First-principles data

Calculations on tetragonal KBaOsO₄ (I4mm, no. 107) with r²SCAN yield a n(O 2p) per atom summed over filled states of 5.0 and a mean energy of the filled oxygen 2p states measured from the valence band edge of -3.49 eV.

Calculations on monoclinic Ta₂Se₃ (C2/m, no. 12) with r²SCAN yield a n(Ta 5d) per atom summed over filled states of 4.0, a centre of gravity of the occupied Ta 5d states with respect to the Fermi energy of -3.02 eV, a n(Se 4p) per atom summed over filled states of 4.4 and a centre of gravity of the occupied Se 4p states with respect to the Fermi energy of -4.07 eV.

Calculations on orthorhombic CaLuCuSe₃ (Cmcm, no. 63) with r²SCAN yield a n(Lu 5d) per atom summed over filled states of 2.0, a n(Lu 4f) per atom summed over filled states of 14, a mean energy of the filled lutetium 4f states measured from the valence band edge of -5.01 eV, a n(Cu 3d) per atom summed over filled states of 9.8, a mean energy of the filled copper 3d states measured from the valence band edge of -2.09 eV and a n(Se 4p) per atom summed over filled states of 4.9.

With r2SCAN+rVV10, we obtain for tetragonal Cs₂SrPbBr₆ (P4/mmm, no. 123) a n(Cs 5p) per atom summed over filled states of 6.0, a mean energy of the filled cesium 5p states measured from the valence band edge of -8.10 eV, a n(Pb 6s) per atom summed over filled states of 2.0, a mean energy of the filled lead 6s states measured from the valence band edge of -6.84 eV, a n(Pb 6p) per atom summed over filled states of 1.4 and a n(Br 4p) per atom summed over filled states of 5.7.

With r2SCAN+rVV10, we obtain for tetragonal Ca₈As₅Br (I-4, no. 82) a n(As 4s) per atom summed over filled states of 1.8, a mean energy of the filled arsenic 4s states measured from the valence band edge of -9.56 eV, a n(As 4p) per atom summed over filled states of 5.0, a mean energy of the filled arsenic 4p states measured from the valence band edge of -1.46 eV, a n(Br 4p) per atom summed over filled states of 5.7 and a mean energy of the filled bromine 4p states measured from the valence band edge of -5.42 eV.

With r²SCAN, we obtain for ZrRuIr2 (P4/mmm) a n(Zr 4d) per atom summed over filled states of 3.0, a centre of gravity of the occupied Zr 4d states with respect to the Fermi energy of -3.01 eV, a n(Ru 4d) per atom summed over filled states of 7.3, a centre of gravity of the occupied Ru 4d states with respect to the Fermi energy of -2.36 eV, a n(Ir 5d) per atom summed over filled states of 7.9 and a centre of gravity of the occupied Ir 5d states with respect to the Fermi energy of -3.00 eV.

With r²SCAN, we obtain for triclinic Ag₃CuS₂ (P1, no. 1) a n(Ag 4d) per atom summed over filled states of 9.8, a mean energy of the filled silver 4d states measured from the valence band edge of -3.85 eV, a n(Cu 3d) per atom summed over filled states of 9.7, a mean energy of the filled copper 3d states measured from the valence band edge of -2.21 eV, a n(S 3p) per atom summed over filled states of 4.9 and a mean energy of the filled sulfur 3p states measured from the valence band edge of -3.56 eV.

Calculations on triclinic C₁₁H₇ClFN₃O (P-1, no. 2) with r2SCAN+rVV10 yield a n(C 2p) per atom summed over filled states of 2.6, a mean energy of the filled carbon 2p states measured from the valence band edge of -5.12 eV, a n(H 1s) per atom summed over filled states of 0.7, a mean energy of the filled hydrogen 1s states measured from the valence band edge of -6.24 eV, a n(O 2p) per atom summed over filled states of 4.6 and a mean energy of the filled oxygen 2p states measured from the valence band edge of -3.06 eV.

With r²SCAN, we obtain for tetragonal Y₂Au₄InGa₃ (P-4m2, no. 115) a n(In 5p) per atom summed over filled states of 2.3, a centre of gravity of the occupied In 5p states with respect to the Fermi energy of -3.56 eV, a n(Ga 4s) per atom summed over filled states of 1.3, a centre of gravity of the occupied Ga 4s states with respect to the Fermi energy of -6.86 eV, a n(Ga 4p) per atom summed over filled states of 2.5 and a centre of gravity of the occupied Ga 4p states with respect to the Fermi energy of -3.31 eV.

Calculations on orthorhombic Cs₂MnSe₂ (Ibam, no. 72) with r2SCAN+rVV10 yield a n(Cs 5p) per atom summed over filled states of 6.0, a mean energy of the filled cesium 5p states measured from the valence band edge of -8.63 eV, a n(Mn 3d) per atom summed over filled states of 5.4, a mean energy of the filled manganese 3d states measured from the valence band edge of -2.28 eV, a n(Se 4p) per atom summed over filled states of 5.2 and a mean energy of the filled selenium 4p states measured from the valence band edge of -1.64 eV.

With r2SCAN+U, we obtain for ZnMnP2O7 (P-1) a n(O 2p) per atom summed over filled states of 5.1 and a mean energy of the filled oxygen 2p states measured from the valence band edge of -4.29 eV.

With r²SCAN, we obtain for Mg3Ag6Zn (P21/m) a n(Ag 4d) per atom summed over filled states of 9.9, a centre of gravity of the occupied Ag 4d states with respect to the Fermi energy of -5.22 eV, a n(Zn 3d) per atom summed over filled states of 10 and a centre of gravity of the occupied Zn 3d states with respect to the Fermi energy of -7.68 eV.

With r2SCAN+rVV10, we obtain for monoclinic Ba₆P₂SBr₂ (C2/m, no. 12) a n(Ba 5p) per atom summed over filled states of 6.0, a centre of gravity of the occupied Ba 5p states with respect to the Fermi energy of -14.52 eV, a n(P 3p) per atom summed over filled states of 5.0, a centre of gravity of the occupied P 3p states with respect to the Fermi energy of -2.14 eV, a n(S 3p) per atom summed over filled states of 5.5 and a centre of gravity of the occupied S 3p states with respect to the Fermi energy of -3.86 eV.

Calculations on epsilon-vanadyl phosphate (Cc, no. 9) with r²SCAN yield a n(V 3d) per atom summed over filled states of 2.9, a mean energy of the filled vanadium 3d states measured from the valence band edge of -3.72 eV, a n(P 3p) per atom summed over filled states of 1.0, a mean energy of the filled phosphorus 3p states measured from the valence band edge of -5.22 eV, a n(O 2p) per atom summed over filled states of 4.8 and a mean energy of the filled oxygen 2p states measured from the valence band edge of -2.86 eV.

Calculations on Au8Zn2Al3 (Cmmm) with r²SCAN yield a n(Au 5d) per atom summed over filled states of 9.7, a centre of gravity of the occupied Au 5d states with respect to the Fermi energy of -5.12 eV, a n(Zn 3d) per atom summed over filled states of 10, a centre of gravity of the occupied Zn 3d states with respect to the Fermi energy of -7.75 eV, a n(Al 3p) per atom summed over filled states of 2.5 and a centre of gravity of the occupied Al 3p states with respect to the Fermi energy of -4.75 eV.

Calculations on monoclinic Cd₃Se₂S (Cc, no. 9) with r2SCAN+rVV10 yield a n(Cd 4d) per atom summed over filled states of 10, a mean energy of the filled cadmium 4d states measured from the valence band edge of -7.78 eV, a n(Se 4p) per atom summed over filled states of 5.2, a mean energy of the filled selenium 4p states measured from the valence band edge of -1.91 eV, a n(S 3p) per atom summed over filled states of 5.2 and a mean energy of the filled sulfur 3p states measured from the valence band edge of -2.29 eV.

Calculations on monoclinic RbThBS₄ (P2₁/m, no. 11) with r²SCAN yield a n(S 3p) per atom summed over filled states of 4.5 and a mean energy of the filled sulfur 3p states measured from the valence band edge of -2.12 eV.

With r²SCAN, we obtain for cubic Rh₂HfGa (Fm-3m, no. 225) a n(Rh 4d) per atom summed over filled states of 8.3, a centre of gravity of the occupied Rh 4d states with respect to the Fermi energy of -3.36 eV, a n(Hf 5d) per atom summed over filled states of 2.8, a centre of gravity of the occupied Hf 5d states with respect to the Fermi energy of -3.68 eV, a n(Ga 4s) per atom summed over filled states of 1.1 and a centre of gravity of the occupied Ga 4s states with respect to the Fermi energy of -7.78 eV.

Calculations on LaAu2GaAl4 (P4/nmm) with r²SCAN yield a n(Ga 4s) per atom summed over filled states of 1.1, a centre of gravity of the occupied Ga 4s states with respect to the Fermi energy of -6.74 eV, a n(Ga 4p) per atom summed over filled states of 2.5, a centre of gravity of the occupied Ga 4p states with respect to the Fermi energy of -2.70 eV, a n(Al 3p) per atom summed over filled states of 2.2 and a centre of gravity of the occupied Al 3p states with respect to the Fermi energy of -3.71 eV.

Calculations on monoclinic C₁₂H₇CuN₆O₂ (P2₁, no. 4) with r2SCAN+rVV10 yield a n(N 2p) per atom summed over filled states of 3.7, a mean energy of the filled nitrogen 2p states measured from the valence band edge of -5.05 eV, a n(H 1s) per atom summed over filled states of 0.6 and a mean energy of the filled hydrogen 1s states measured from the valence band edge of -6.62 eV.

Calculations on hexagonal YScGa (P-62m, no. 189) with r²SCAN yield a n(Ga 4p) per atom summed over filled states of 2.8 and a centre of gravity of the occupied Ga 4p states with respect to the Fermi energy of -1.42 eV.

With r²SCAN, we obtain for tetragonal Ca₂Ir₅SnSi₂ (P4/mbm, no. 127) a n(Ir 5d) per atom summed over filled states of 8.3, a centre of gravity of the occupied Ir 5d states with respect to the Fermi energy of -2.85 eV, a n(Sn 5s) per atom summed over filled states of 1.4, a centre of gravity of the occupied Sn 5s states with respect to the Fermi energy of -8.33 eV, a n(Sn 5p) per atom summed over filled states of 2.9 and a centre of gravity of the occupied Sn 5p states with respect to the Fermi energy of -3.94 eV.

With r²SCAN, we obtain for Hf2TiAg (P4/mmm) a n(Hf 5d) per atom summed over filled states of 3.2, a centre of gravity of the occupied Hf 5d states with respect to the Fermi energy of -1.57 eV, a n(Ti 3d) per atom summed over filled states of 2.8, a centre of gravity of the occupied Ti 3d states with respect to the Fermi energy of -1.26 eV, a n(Ag 4d) per atom summed over filled states of 9.7 and a centre of gravity of the occupied Ag 4d states with respect to the Fermi energy of -5.47 eV.

Calculations on monoclinic Zn₂AuTe₃ (Cc, no. 9) with r2SCAN+rVV10 yield a n(Zn 3d) per atom summed over filled states of 10, a centre of gravity of the occupied Zn 3d states with respect to the Fermi energy of -7.02 eV, a n(Au 5d) per atom summed over filled states of 9.7, a centre of gravity of the occupied Au 5d states with respect to the Fermi energy of -3.95 eV, a n(Te 5s) per atom summed over filled states of 1.9 and a centre of gravity of the occupied Te 5s states with respect to the Fermi energy of -11.36 eV.

With r²SCAN, we obtain for monoclinic Ba₈RhPt₂Au (P2/m, no. 10) a n(Au 5d) per atom summed over filled states of 9.8 and a centre of gravity of the occupied Au 5d states with respect to the Fermi energy of -4.80 eV.

Calculations on triclinic AgCuPu₂O₈ (P-1, no. 2) with r2SCAN+U yield a n(Ag 4d) per atom summed over filled states of 9.3, a mean energy of the filled silver 4d states measured from the valence band edge of -3.71 eV, a n(Cu 3d) per atom summed over filled states of 9.2, a mean energy of the filled copper 3d states measured from the valence band edge of -2.61 eV, a n(Pu 6d) per atom summed over filled states of 1.5 and a mean energy of the filled plutonium 6d states measured from the valence band edge of -4.39 eV.

Calculations on V6MnGe (Pm-3) with r²SCAN yield a n(V 3d) per atom summed over filled states of 4.0, a centre of gravity of the occupied V 3d states with respect to the Fermi energy of -1.74 eV, a n(Mn 3d) per atom summed over filled states of 5.8, a centre of gravity of the occupied Mn 3d states with respect to the Fermi energy of -2.40 eV, a n(Ge 4s) per atom summed over filled states of 1.4 and a centre of gravity of the occupied Ge 4s states with respect to the Fermi energy of -9.90 eV.

With r²SCAN, we obtain for rhombohedral AgZr₄S₈ (R-3m, no. 166) a n(Ag 4d) per atom summed over filled states of 9.9, a centre of gravity of the occupied Ag 4d states with respect to the Fermi energy of -4.12 eV, a n(Zr 4d) per atom summed over filled states of 2.6, a n(S 3p) per atom summed over filled states of 4.6 and a centre of gravity of the occupied S 3p states with respect to the Fermi energy of -3.90 eV.

Calculations on monoclinic K₂BiInO₄ (P2/m, no. 10) with r²SCAN yield a n(In 5s) per atom summed over filled states of 0.6, a mean energy of the filled indium 5s states measured from the valence band edge of -5.34 eV, a n(In 5p) per atom summed over filled states of 0.7, a mean energy of the filled indium 5p states measured from the valence band edge of -3.65 eV, a n(O 2p) per atom summed over filled states of 5.0 and a mean energy of the filled oxygen 2p states measured from the valence band edge of -2.70 eV.

With r²SCAN, we obtain for Sr2(OH)2ICl (P3m1) a n(Cl 3p) per atom summed over filled states of 5.8 and a mean energy of the filled chlorine 3p states measured from the valence band edge of -2.89 eV.

Calculations on monoclinic Hf₄Mn₃Ni (P2/m, no. 10) with r²SCAN yield a n(Hf 5d) per atom summed over filled states of 3.2, a centre of gravity of the occupied Hf 5d states with respect to the Fermi energy of -2.13 eV, a n(Mn 3d) per atom summed over filled states of 5.7, a centre of gravity of the occupied Mn 3d states with respect to the Fermi energy of -2.47 eV, a n(Ni 3d) per atom summed over filled states of 8.8 and a centre of gravity of the occupied Ni 3d states with respect to the Fermi energy of -2.50 eV.

Calculations on monoclinic Cs₂Co(SO₄)₂·6H₂O (P2₁/c, no. 14) with r2SCAN+U yield a n(S 3p) per atom summed over filled states of 1.2, a mean energy of the filled sulfur 3p states measured from the valence band edge of -6.20 eV, a n(O 2p) per atom summed over filled states of 5.0 and a mean energy of the filled oxygen 2p states measured from the valence band edge of -3.63 eV.